Simulation summary

formula; space group; theory; remark; result
SnRh3; Pm-3m; GGA-PBEsol; -; "unit cell volume 59.52 Å³; number of formula units Z 1"
rhodium aluminide; P-6m2; r2SCAN+rVV10; -; "unit cell volume 27.67 Å³; number of formula units Z 1; volume per atom 13.84 Å³"
wurtzite indium(III) antimonide; P63mc; GGA-PBEsol; -; unit cell volume (Z = 2) 138.5 Å³
Mn2RbAsSe; I-4m2; LDA; not the ground state; "unit cell volume 251.8 Å³; number of atoms in the cell 10"
AgBr3; R-3m; r²SCAN; -; "unit cell volume (hexagonal axes) 376.8 Å³; number of atoms in the cell 12; volume per atom 31.40 Å³"
PtSnO4; Cmmm; SevenNet-0 (machine-learned potential); -; "unit cell volume 146.7 Å³; number of formula units Z 2; volume per atom 12.23 Å³"
MnBaSb2; I4/mmm; GGA-PBE; not the ground state; "unit cell volume 494.5 Å³; number of atoms in the cell 16; volume per atom 30.90 Å³"
10H-zinc(II) sulfide; -; PET-MAD-S 1.6 (machine-learned potential); -; unit cell volume (Z = 10) 391.7 Å³
Mg4In3Ga; P4/mmm; GGA-PBEsol; -; "unit cell volume 172.2 Å³; number of formula units Z 1"
Cu2Ni2NbTi; P-3m1; MACE-MPA-0 (machine-learned potential); -; "unit cell volume 79.71 Å³; number of formula units Z 1"
U5Ge3Si; P63/mcm; GGA-PBE; -; "unit cell volume (18 atoms) 368.6 Å³; volume per atom 20.48 Å³"
BeZnSe2; Pmn21; HSEsol; -; "unit cell volume 310.6 Å³; number of formula units Z 4"